DFT results

Compound; Space group; Theory; Remark; Result
monoclinic ordered Hg0.5Zn0.5Te; Cm; HSE06 + SOC; -; "thermoelectric power of the undoped crystal along its lowest-resistivity direction at 600 K -376 uV/K; thermoelectric power of the undoped crystal along its lowest-resistivity direction at 900 K -256 uV/K; Seebeck coefficient α without doping (second most conductive axis, T = 600 K) -476 uV/K; Seebeck coefficient α without doping (second most conductive axis, T = 900 K) -312 uV/K; zero-doping Seebeck coefficient at 600 K in the third most conductive principal direction -479 uV/K; zero-doping Seebeck coefficient at 900 K in the third most conductive principal direction -308 uV/K"
monoclinic antimony telluroiodide; C2/m; r²SCAN + SOC; The undoped crystal's own electrons and holes change the coefficient by 10 μV/K or more up to 10¹⁹ per cm³ at 900 K, and the second set's often at heavier doping and lower temperature too. Those values hang on the gap, and on giving electrons and holes the same relaxation time. r2SCAN usually makes a gap too narrow. HSE06 gives these bands a gap of 1.04 eV; "thermoelectric power of the undoped crystal along its lowest-resistivity direction at 600 K -566 uV/K; thermoelectric power of the undoped crystal along its lowest-resistivity direction at 900 K -363 uV/K; Seebeck coefficient α without doping (second most conductive axis, T = 600 K) -444 uV/K; Seebeck coefficient α without doping (second most conductive axis, T = 900 K) -316 uV/K; zero-doping Seebeck coefficient at 600 K in the third most conductive principal direction 122 uV/K; zero-doping Seebeck coefficient at 900 K in the third most conductive principal direction 99 uV/K"
Cu2SiSe2S; Cmc21; r²SCAN + SOC; The undoped crystal's own electrons and holes change the coefficient by 10 μV/K or more up to 10¹⁸ per cm³ at 900 K, and the second set's often at heavier doping and lower temperature too. Those values hang on the gap, and on giving electrons and holes the same relaxation time. r2SCAN usually makes a gap too narrow. HSE06 gives these bands a gap of 1.87 eV; "undoped a-axis Seebeck coefficient at 600 K 13 uV/K; undoped a-axis Seebeck coefficient at 900 K 29 uV/K; thermopower S (undoped, b direction, 600 K) -283 uV/K; thermopower S (undoped, b direction, 900 K) -152 uV/K; intrinsic c-axis thermopower at 600 K -579 uV/K; intrinsic c-axis thermopower at 900 K -337 uV/K"
Cu2InAlSe4; I-4; r²SCAN + SOC; The undoped crystal's own electrons and holes change the coefficient by 10 μV/K or more up to 10¹⁸ per cm³ at 600 K and up to 10¹⁹ at 900 K, and the second set's often at heavier doping and lower temperature too. Those values, of which some even have their sign reversed, hang on the gap, and on giving electrons and holes the same relaxation time. r2SCAN usually makes a gap too narrow. HSE06 gives these bands a gap of 1.42 eV; "Seebeck coefficient S of the undoped material at 600 K -425 uV/K; Seebeck coefficient S of the undoped material at 900 K -275 uV/K"
trigonal MgZn2As2; P-3m1; r²SCAN + SOC; The undoped crystal's own electrons and holes change the coefficient by 10 μV/K or more up to 10¹⁹ per cm³ at 600 K and up to 10²⁰ at 900 K, and the second set's often at heavier doping and lower temperature too. Those values, of which some even have their sign reversed, hang on the gap, and on giving electrons and holes the same relaxation time. r2SCAN usually makes a gap too narrow. HSE06 gives these bands a gap of 0.58 eV; "Seebeck coefficient S of the undoped material at 300 K -485 uV/K; Seebeck coefficient S of the undoped material at 600 K -297 uV/K; Seebeck coefficient S of the undoped material at 900 K -225 uV/K"
orthorhombic dicopper oxide; Imma; HSE06 + SOC; -; "undoped a-axis Seebeck coefficient at 600 K -589 uV/K; undoped a-axis Seebeck coefficient at 900 K -393 uV/K; thermopower S (undoped, b direction, 600 K) -629 uV/K; thermopower S (undoped, b direction, 900 K) -422 uV/K; intrinsic c-axis thermopower at 600 K -259 uV/K; intrinsic c-axis thermopower at 900 K -157 uV/K"
NbSe2Br2; C2/m; r²SCAN + SOC; The undoped crystal's own electrons and holes change the coefficient by 10 μV/K or more up to 10¹⁹ per cm³ at 900 K, and the second set's often at heavier doping and lower temperature too. Those values, of which some even have their sign reversed, hang on the gap, and on giving electrons and holes the same relaxation time. r2SCAN usually makes a gap too narrow. HSE06 gives these bands a gap of 1.73 eV; "thermoelectric power of the undoped crystal along its lowest-resistivity direction at 600 K -998 uV/K; thermoelectric power of the undoped crystal along its lowest-resistivity direction at 900 K -717 uV/K; Seebeck coefficient α without doping (second most conductive axis, T = 600 K) 568 uV/K; Seebeck coefficient α without doping (second most conductive axis, T = 900 K) 377 uV/K; zero-doping Seebeck coefficient at 600 K in the third most conductive principal direction 419 uV/K; zero-doping Seebeck coefficient at 900 K in the third most conductive principal direction 306 uV/K"
orthorhombic NaCuZrS3; Cmcm; HSE06 + SOC; -; "undoped a-axis Seebeck coefficient at 900 K -106 uV/K; thermopower S (undoped, b direction, 900 K) -635 uV/K; intrinsic c-axis thermopower at 900 K 812 uV/K"
monoclinic SrAuScSe3; P2_1/m; HSE06 + SOC; -; "Seebeck coefficient S of the undoped material at 300 K -101 uV/K; Seebeck coefficient S of the undoped material at 600 K -57 uV/K; Seebeck coefficient S of the undoped material at 900 K -50 uV/K"
stannite Cu2HgGeS4; I-42m; r²SCAN + SOC; The undoped crystal's own electrons and holes change the coefficient by 10 μV/K or more up to 10¹⁹ per cm³ at 600 K and up to 10²⁰ at 900 K, and the second set's often at heavier doping and lower temperature too. Those values, of which some even have their sign reversed, hang on the gap, and on giving electrons and holes the same relaxation time. r2SCAN usually makes a gap too narrow. HSE06 gives these bands a gap of 1.09 eV; "undoped a-axis Seebeck coefficient at 300 K -380 uV/K; undoped a-axis Seebeck coefficient at 600 K -172 uV/K; undoped a-axis Seebeck coefficient at 900 K -116 uV/K; intrinsic c-axis thermopower at 300 K -391 uV/K; intrinsic c-axis thermopower at 600 K -180 uV/K; intrinsic c-axis thermopower at 900 K -121 uV/K"
rhombohedral CaSb2Te4; R-3m; r²SCAN + SOC; The undoped crystal's own electrons and holes change the coefficient by 10 μV/K or more up to 10¹⁸ per cm³ at 600 K and up to 10¹⁹ at 900 K, and the second set's often at heavier doping and lower temperature too. Those values, of which some even have their sign reversed, hang on the gap, and on giving electrons and holes the same relaxation time. r2SCAN usually makes a gap too narrow. HSE06 gives these bands a gap of 0.53 eV; "undoped a-axis Seebeck coefficient at 300 K -207 uV/K; undoped a-axis Seebeck coefficient at 600 K -114 uV/K; undoped a-axis Seebeck coefficient at 900 K -82 uV/K; intrinsic c-axis thermopower at 300 K 155 uV/K; intrinsic c-axis thermopower at 600 K 86 uV/K; intrinsic c-axis thermopower at 900 K 56 uV/K"
monoclinic ScSi4B18C; C2/m; r²SCAN + SOC; The undoped crystal's own electrons and holes change the coefficient by 10 μV/K or more up to 10¹⁸ per cm³ at 900 K, and the second set's often at heavier doping and lower temperature too. Those values hang on the gap, and on giving electrons and holes the same relaxation time. r2SCAN usually makes a gap too narrow; "thermoelectric power of the undoped crystal along its lowest-resistivity direction at 600 K 127 uV/K; thermoelectric power of the undoped crystal along its lowest-resistivity direction at 900 K 58 uV/K; Seebeck coefficient α without doping (second most conductive axis, T = 600 K) 299 uV/K; Seebeck coefficient α without doping (second most conductive axis, T = 900 K) 237 uV/K; zero-doping Seebeck coefficient at 600 K in the third most conductive principal direction 84 uV/K; zero-doping Seebeck coefficient at 900 K in the third most conductive principal direction 162 uV/K"